BaB4N5H (space group Pnma)
functional: DFT-r2SCAN
cell volume V: 570.7 Å³
number of formula units Z: 4

beta-Ca₃N₂
functional: r2SCAN+rVV10
cell volume V (hexagonal axes, 30 atoms): 538.2 Å³

CGeSi (space group P3m1)
functional: GFN1-xTB (tight binding)
cell volume V (Z = 4): 185.1 Å³

V3Mn6AlSi2 (space group Immm)
functional: DFT-r2SCAN
cell volume V: 320.4 Å³
number of atoms in the cell: 24

OsMg₂TlO₆ (space group P1)
functional: DFT-HSE06
cell volume V: 237.2 Å³
number of atoms in the cell: 20
volume per atom: 11.86 Å³

Ga₂Au₂Pt₃ (space group R-3m)
functional: DFT-HSE06
cell volume V (hexagonal axes): 346.8 Å³
number of formula units Z: 3
volume per atom: 16.51 Å³

PtPd2Au (space group P4/mmm)
functional: HSEsol
cell volume V: 60.40 Å³
number of atoms in the cell: 4

ZnTe (space group F-43m)
functional: DFT-r2SCAN
cell volume V: 228.5 Å³
number of formula units Z: 4